According to PET-MAD-S 1.6+D3(BJ) (machine-learned potential), In4AlAs4Sb in R3m has an E_f of -0.35 eV atom⁻¹. According to r²SCAN, La₈CoIn₂ in C2/m has an In 5s PDOS per atom integrated over occupied states of 1.1, an occupied In 5s band center relative to the Fermi level of -5.31 eV, an In 5p PDOS per atom integrated over occupied states of 2.1 and an occupied In 5p band center relative to the Fermi level of -1.31 eV. According to r²SCAN+rVV10, tetragonal MgSiAs₂(100) on top of chalcopyrite MgGeAs₂(100), fit 3 has an interfacial work of separation of 2.58 J/m^2, a shortest interatomic distance across the interface of 2.44 angstrom and an interfacial dipole shift of 0.11 eV. According to r²SCAN, Ba₃Ge₆O₉N₄ in P3 has a mean Ba Bader volume of 25.7 Å³, a mean Ge Bader volume of 8.3 Å³, a mean O Bader volume of 17.1 Å³ and a mean N Bader volume of 15.7 Å³. According to r²SCAN, Ta₂ZnAl₃ in P6₃/mmc has a real relative permittivity (n² − k²) at 633 nm of 4.5 and an imaginary part of the dielectric function at 633 nm of 23. According to r²SCAN, TiNiPtAl in F4̄3m has a ħω_p of 4.01 eV, an rms band velocity at the Fermi level of 3.30 ×10⁵ m/s and a resistivity–mean free path product (ρλ) of 10.4 ×10⁻¹⁶ Ω m². According to r²SCAN, YAu₆In in C2/m has a stiffness coefficient c46 of -6.4 GPa. According to r²SCAN+U, Fe₂GeO₅ in Pnnm (temperature: 300) has a four-phonon scattering fraction for heat-carrying modes at 300 K from the Boltzmann transport equation with r2SCAN+U of 8.3 % and a mean free path at which the normalized cumulative κ_ph reaches 0.5 at 300 K in r²SCAN+U BTE calculations of 52.3 nm. At the r²SCAN level, A-type Y₂O₃ in P3̄m1 shows a G_H of 51.74 GPa, a polycrystalline Young's modulus (Hill) of 139.4 GPa, an elastic stiffness coefficient c11 of 261.6 GPa, an elastic stiffness coefficient c12 of 148.6 GPa and an elastic stiffness coefficient c13 of 100.6 GPa. In the lab, Y2O3 (Ia-3) shows a shear modulus of 69.6 GPa (ceramic, 298 K, extrapolated to zero porosity) and a Young's modulus of 176 GPa (ceramic). At the r²SCAN level, BaSc2Pd9 in R-3m shows a Fermi-level DOS projected onto Ba 5d orbitals (per eV per Ba atom) of 0.36, a Fermi-level DOS projected onto Sc 3d orbitals (per eV per Sc atom) of 0.45 and a Fermi-level DOS projected onto Pd 4d orbitals (per eV per Pd atom) of 0.65. At the r²SCAN level, the Zr₅Sn₃Si (101̄0) surface in P6₃/mcm (Sn-terminated, with Zr beneath) shows a work function of 4.31 eV. At the PBEsol level, In₂Al₄AsSb₅ in P3m1 (at the lattice parameters of Ga₂Al₄AsSb₅) shows a frequency of the lowest Γ-point optical mode (negative values denote imaginary frequencies) of 21.54 cm-1. According to r²SCAN+rVV10, TlPb₂LaSe₄ in P2/m has a density of states effective mass for electrons of 1.3 m_e, a conduction-band effective DOS at 300 K of 3.8e+19 per cm³, an energy separation between the two lowest conduction bands of 0.09 eV, an effective mass (holes) of 0.26 m_e, a density-of-states mass m_d* for holes of 0.26 m_e and a N_V (300 K) of 3.4e+18 per cm³. According to r²SCAN, against HSE06's band edges, interstitial C in zinc-blende InP in F-43m has a donor ionization energy of 0.46 eV, an acceptor ionisation energy (E_A − E_V) of 0.89 eV and a deepest defect transition level, from the nearer of the VBM and CBM of 0.46 eV. At the r²SCAN+rVV10 level, As5Te7I in Cm shows a zz component of the I electric-field-gradient tensor in its principal axis system of 69.4 ×10²¹ V/m², a (V_xx − V_yy)/V_zz at the I site of 0.31, a magnitude of C_Q(I) of 1155 MHz and an I NQR frequency ν_NQR (highest line) of 340 MHz. According to r²SCAN+rVV10, Fr₂AgAmCl₆ in Fm3̄m has a mean Fr Bader volume of 42.7 Å³, a mean Ag Bader volume of 18.5 Å³, a mean Am Bader volume of 19.3 Å³ and a mean Cl Bader volume of 31.7 Å³. According to PBEsol+U, SrP2O6 in C2/m has an average high-frequency dielectric constant of 3.348 and a mean long-wavelength refractive index of 1.830. As measured, SrP2O6 (amorphous) has a refractive index of 1.5614 (at 546 nm). At the r²SCAN+rVV10 level, C11H11ClNO5Re in Pc shows an E_f of -0.39 eV atom⁻¹. According to r²SCAN, Rh₃Ge₅ in P2₁/c has a phonon MFP at 50% of cumulative κ_L at 300 K from the Boltzmann transport equation with r2SCAN of 25.5 nm and a fractional four-phonon contribution to the inverse lifetime of heat-carrying phonons at 300 K from Boltzmann transport theory at the r2SCAN level of 6.7 %. At the r²SCAN+rVV10 level, C₂₄H₂₄B₂O₆ in P1̄ shows an average electron effective mass of 5.00 m_e. According to r²SCAN, LaZn2Si2 in P4/nmm (remark: metallic, and in good metals electrons carry most of the heat) has a B/G of 2.00, a longitudinal wave speed c_L of 4.96 km s⁻¹, a shear-wave speed c_s of 2.71 km s⁻¹, an average sound velocity of 3.03 km s⁻¹, a θ_D of 339 K and a minimum lattice contribution to the thermal conductivity of 0.82 W m⁻¹ K⁻¹. According to PBEsol, VMnGa₂ in F4̄3m (at the lattice parameters of VMnAl₂) (remark: without LO-TO splitting) has a maximum zone-center phonon frequency (no LO-TO splitting) of 263 cm-1. At the HSE06 + spin-orbit coupling level, holes in InGa7As8 in F-43m shows a thermopower at 300 K for a doping level of 1e+18 cm⁻³ of 439 uV/K, a thermopower at 300 K for a doping level of 1e+19 cm⁻³ of 247 uV/K, a thermopower at 300 K for a doping level of 1e+20 cm⁻³ of 98 uV/K and a thermopower at 300 K for a doping level of 1e+21 cm⁻³ of 38 uV/K. According to r²SCAN, Ta₅N₆ in P6₃/mcm has a N(E_F) of 0.35 per eV per atom.